## ordered CdTe0.25Se0.75 (P-43m)
r2SCAN+rVV10 results
volume V at T = 300 K: 30.00 Å^3/atom
ρ(300 K): 5.63 g/cm^3
static bulk modulus: 51 GPa
bulk modulus (0 K): 50 GPa
bulk modulus (300 K): 50 GPa
heat capacity at constant pressure (T = 300 K): 48.4 J/(mol K)

## Ag2HgSiTeS3 (Cm)
r2SCAN+rVV10 results
vibrational entropy at 50 K: 73.6 J/(mol K)
vibrational entropy at 100 K: 144.8 J/(mol K)
vibrational entropy at 200 K: 247.2 J/(mol K)
vibrational entropy at 298 K: 316.8 J/(mol K)
vibrational entropy at 600 K: 449.6 J/(mol K)
vibrational entropy at 1000 K: 549.6 J/(mol K)

## ordered Sr0.5Ca0.5Au3 (Pm-3)
r2SCAN meta-GGA results
E above hull: 104 meV atom⁻¹
cohesive energy per atom: 3.58 eV/atom
DOS at the Fermi level: 0.29 per eV per atom
Sommerfeld parameter γ from the bare DOS at E_F: 2.72 mJ/(mol K²)
calculated density: 12.76 g/cm^3
E_form (SOC): -0.499 eV/atom

## Ni12Ga3As (P4/mmm)
r2SCAN meta-GGA results
E above hull: 10 meV atom⁻¹
cohesive energy per atom: 4.45 eV/atom
DOS at the Fermi level: 0.48 per eV per atom
Sommerfeld parameter γ from the bare DOS at E_F: 18.2 mJ/(mol K²)
calculated density: 9.25 g/cm^3

## Ta2WN3 (R32)
GGA-PBEsol results
average linear thermal expansion coefficient at 300 K: 4.825 10⁻⁶/K
mode-averaged Grüneisen parameter at T = 300 K: 1.778
C_p at 300 K: 116.76 J/(mol K)
S(298.15 K): 111.96 J/(mol K)

## CuNi9O10 (P-1)
r2SCAN+U results
Cv (T = 50 K): 34 J/(mol K)
Cv (T = 100 K): 150 J/(mol K)
Cv (T = 200 K): 328 J/(mol K)
Cv (T = 298 K): 406 J/(mol K)
Cv (T = 600 K): 472 J/(mol K)
Cv (T = 1000 K): 488 J/(mol K)

## ThReB4 (Cmmm)
r2SCAN meta-GGA results
E above hull: 0.0 meV atom⁻¹
cohesive energy per atom: 6.96 eV/atom
DOS at the Fermi level: 0.21 per eV per atom
Sommerfeld parameter γ from the bare DOS at E_F: 2.94 mJ/(mol K²)
calculated density: 11.45 g/cm^3
E_form (SOC): -0.574 eV/atom

## Hf2Ti4NiSb (Pm)
PBEsol+DMFT results
electronic specific-heat coefficient γ: 17.480 mJ/(mol K²)

## La5CTe4 (I4)
r2SCAN+rVV10 results
E above hull: 57 meV atom⁻¹
cohesive energy per atom: 5.37 eV/atom
DOS at the Fermi level: 0.63 per eV per atom
Sommerfeld parameter γ from the bare DOS at E_F: 14.8 mJ/(mol K²)
calculated density: 6.44 g/cm^3
E_form (SOC): -1.482 eV/atom

## Ta4Ni (I4/m)
PBEsol+DMFT results
electronic specific-heat coefficient γ: 14.640 mJ/(mol K²)

## a-Ta0.72Hf0.15Zr0.13O2.36
r2SCAN+rVV10 results
remark: a learned potential made the glass
S_vib at T = 300 K: 2.43 k_B per atom
zero-point energy: 70.9 meV atom⁻¹

## Au7In3 with 9 of 18 In atoms replaced by Ga
r2SCAN meta-GGA results
remark: it fails the test of stability
volume change on formation from the elements: -3.47 %
enthalpy of formation: -0.136 eV/atom
E(compound) − E(competing phases): 0.016 eV/atom

## MoMn2P (Cmcm)
r2SCAN meta-GGA results
E above hull: 29 meV atom⁻¹
cohesive energy per atom: 4.25 eV/atom
DOS at the Fermi level: 0.59 per eV per atom
Sommerfeld parameter γ from the bare DOS at E_F: 5.60 mJ/(mol K²)
calculated density: 7.63 g/cm^3

## ordered ScSb0.5As0.5 (R-3m)
GGA-PBEsol results
lowest q = 0 optical phonon frequency ν_opt (minus sign if imaginary): 140.7 1/cm
average linear thermal expansion coefficient at 300 K: 10.54 10⁻⁶/K
mode-averaged Grüneisen parameter at T = 300 K: 1.450
C_p at 300 K: 47.90 J/(mol K)
S(298.15 K): 65.60 J/(mol K)

## Ti3ZnC2 MAX phase, element: Zn, at: M
r2SCAN, harmonic, at constant volume results
isochoric heat capacity at 298 K from r2SCAN harmonic lattice dynamics: 113.4 J/(mol K)

## Y10PtAl3 (P6_3/mmc)
r2SCAN meta-GGA results
E above hull: 2 meV atom⁻¹
cohesive energy per atom: 4.55 eV/atom
DOS at the Fermi level: 0.74 per eV per atom
Sommerfeld parameter γ from the bare DOS at E_F: 24.4 mJ/(mol K²)
calculated density: 4.93 g/cm^3
E_form (SOC): -0.433 eV/atom

## Y2AgAu3 (P4mm)
r2SCAN meta-GGA results
E above hull: 0.0 meV atom⁻¹
cohesive energy per atom: 4.35 eV/atom
DOS at the Fermi level: 0.36 per eV per atom
Sommerfeld parameter γ from the bare DOS at E_F: 5.04 mJ/(mol K²)
calculated density: 11.56 g/cm^3
E_form (SOC): -0.797 eV/atom

## Mg14CrCu (P-6m2)
r2SCAN meta-GGA results
E above hull: 71 meV atom⁻¹
cohesive energy per atom: 1.91 eV/atom
DOS at the Fermi level: 0.33 per eV per atom
Sommerfeld parameter γ from the bare DOS at E_F: 12.3 mJ/(mol K²)
calculated density: 2.25 g/cm^3

## Sc3BO6 (Pnma)
r2SCAN, harmonic, at constant volume results
isochoric heat capacity at 298 K from r2SCAN harmonic lattice dynamics: 170 J/(mol K)

## YScMg6 (P-6m2)
r2SCAN meta-GGA results
E above hull: 16 meV atom⁻¹
cohesive energy per atom: 2.35 eV/atom
DOS at the Fermi level: 0.84 per eV per atom
Sommerfeld parameter γ from the bare DOS at E_F: 15.84 mJ/(mol K²)
calculated density: 2.42 g/cm^3

## Zr3Ni2Ru (P4/mmm)
r2SCAN meta-GGA results
E above hull: 102 meV atom⁻¹
cohesive energy per atom: 5.89 eV/atom
DOS at the Fermi level: 0.77 per eV per atom
Sommerfeld parameter γ from the bare DOS at E_F: 10.92 mJ/(mol K²)
calculated density: 8.17 g/cm^3

## Ca3Ni6Sb5 (Pmmn)
r2SCAN meta-GGA results
E above hull: 7 meV atom⁻¹
cohesive energy per atom: 3.90 eV/atom
DOS at the Fermi level: 0.59 per eV per atom
Sommerfeld parameter γ from the bare DOS at E_F: 19.3 mJ/(mol K²)
calculated density: 6.67 g/cm^3
E_form (SOC): -0.544 eV/atom

## CrB2 (R-3m), double counting: fixed, bands: r2scan, kelvin: 600
r2SCAN+DMFT at 600 K with a fixed double counting, paramagnetic results
band gap of the paramagnetic state from DMFT: 0.0 eV
effective mass enhancement from dynamical mean-field theory: 1.28
DMFT electronic specific heat coefficient per formula unit: 3.0 mJ/(mol K²)
largest long-lived local moment along one axis in paramagnetic DMFT: 0.32 μ_B
largest equal-time local moment along one axis in DMFT: 1.93 μ_B
measured: CrB2 (P6/mmm): band gap 0 eV (a metal, no gap), Sommerfeld coefficient 13.59 mJ/(mol K²)

## V5CrPd2 (P-4m2)
PBEsol+DMFT results
electronic specific-heat coefficient γ: 57.816 mJ/(mol K²)

## Y5Ir2 (C2/c)
r2SCAN meta-GGA results
E above hull: 0.0 meV atom⁻¹
cohesive energy per atom: 5.66 eV/atom
DOS at the Fermi level: 0.92 per eV per atom
Sommerfeld parameter γ from the bare DOS at E_F: 15.12 mJ/(mol K²)
calculated density: 7.45 g/cm^3
E_form (SOC): -0.679 eV/atom

## CaPd3Sn2 (P6/mmm)
r2SCAN meta-GGA results
E above hull: 56 meV atom⁻¹
cohesive energy per atom: 4.13 eV/atom
DOS at the Fermi level: 0.47 per eV per atom
Sommerfeld parameter γ from the bare DOS at E_F: 6.66 mJ/(mol K²)
calculated density: 7.97 g/cm^3
E_form (SOC): -0.642 eV/atom

## Co3Ga2(110) (P4/mmm), 4.0 Å film
PBEsol+DMFT results
electronic specific-heat coefficient γ: 114.00 mJ/(mol K²)

## Ti4Ru2Fe4Ir2Zn3Ga (Fmm2), at 4 GPa
PBEsol+DMFT results
electronic specific-heat coefficient γ: 115.36 mJ/(mol K²)

## RhPtAl2 (Fm-3m)
PBEsol+DMFT results
electronic specific-heat coefficient γ: 6.004 mJ/(mol K²)

## La3Co3Ga (Cmcm)
r2SCAN meta-GGA results
E above hull: 87 meV atom⁻¹
cohesive energy per atom: 4.27 eV/atom
DOS at the Fermi level: 0.61 per eV per atom
Sommerfeld parameter γ from the bare DOS at E_F: 10.15 mJ/(mol K²)
calculated density: 7.19 g/cm^3

## NbVSi (Pnma)
r2SCAN meta-GGA results
E above hull: 0.0 meV atom⁻¹
cohesive energy per atom: 5.97 eV/atom
DOS at the Fermi level: 0.38 per eV per atom
Sommerfeld parameter γ from the bare DOS at E_F: 2.70 mJ/(mol K²)
calculated density: 6.50 g/cm^3

## Ca2LaSi4 (Immm)
r2SCAN meta-GGA results
E above hull: 3 meV atom⁻¹
cohesive energy per atom: 4.47 eV/atom
DOS at the Fermi level: 0.41 per eV per atom
Sommerfeld parameter γ from the bare DOS at E_F: 6.72 mJ/(mol K²)
calculated density: 3.47 g/cm^3